Calculated properties

[HSE] Zn4SSe2Te (Pmm2, orthorhombic), +2.4% shear, axes [100] and [010]: lowest optical-branch frequency at the BZ center (negative for an imaginary mode) = 53.25 1/cm
[HSE06+D3] H2HgNCl (Pmma, orthorhombic): lowest optical-branch frequency at the BZ center (negative for an imaginary mode) = 39.04 1/cm
[r²SCAN] cinnabar cadmium telluride (P3121, trigonal), +2.4% (10-10) biaxial strain: lowest optical-branch frequency at the BZ center (negative for an imaginary mode) = 20.44 1/cm
[MEAM (force field)] Ni3Fe2Mn (Amm2, orthorhombic): lowest optical-branch frequency at the BZ center (negative for an imaginary mode) = 152.4 1/cm
[EAM (force field)] NiCuAl (Imma) (remark: doubtful: it relaxed to a cell whose proportions differ from the given one's by over 8%): lowest optical-branch frequency at the BZ center (negative for an imaginary mode) = -120.2 1/cm
[r2SCAN+D3(BJ)] Zr2SSe2Te (P3m1): lowest optical-branch frequency at the BZ center (negative for an imaginary mode) = 24.87 1/cm
[r²SCAN] spinel cadmium aluminate: lowest optical-branch frequency at the BZ center (negative for an imaginary mode) = 140.8 1/cm, mean electronic dielectric constant ε∞ = 3.441, directionally averaged long-wavelength refractive index = 1.855, birefringence (ne − no) = 0.000
[HSE06+D3] BaSb2O4 (R-3m, rhombohedral): lowest optical-branch frequency at the BZ center (negative for an imaginary mode) = 54.55 1/cm
[GGA-PBEsol] SnHf2 (I4/mcm, tetragonal): lowest optical-branch frequency at the BZ center (negative for an imaginary mode) = 34.24 1/cm
[WC] ZrCaN2 (R-3m, rhombohedral): lowest optical-branch frequency at the BZ center (negative for an imaginary mode) = 147.8 1/cm
[GGA-PBEsol] BaSiSe3 (C2/m, monoclinic): lowest optical-branch frequency at the BZ center (negative for an imaginary mode) = 33.80 1/cm, mean electronic dielectric constant ε∞ = 6.501, directionally averaged long-wavelength refractive index = 2.550
[PET-OMat-S (machine-learned potential)] Sr2Se3 (I41md, tetragonal): lowest optical-branch frequency at the BZ center (negative for an imaginary mode) = 24.78 1/cm
[rVV10] ZnNaCl3 (Cmc21, orthorhombic): lowest optical-branch frequency at the BZ center (negative for an imaginary mode) = 29.35 1/cm
[r2SCAN+D3(BJ)] BaMgBiF (P4/nmm), +2% biaxial strain in the (001) plane, other dimensions held: lowest optical-branch frequency at the BZ center (negative for an imaginary mode) = 53.79 1/cm, mean electronic dielectric constant ε∞ = 7.223, directionally averaged long-wavelength refractive index = 2.688
[r²SCAN] CoNi3Pd2 (P3m1), on the lattice of CoNi3Cu2: lowest optical-branch frequency at the BZ center (negative for an imaginary mode) = 66.60 1/cm
[r²SCAN] La2InGa3Al4 (Amm2), -0.8% uniaxial strain along [001]: lowest optical-branch frequency at the BZ center (negative for an imaginary mode) = 70.53 1/cm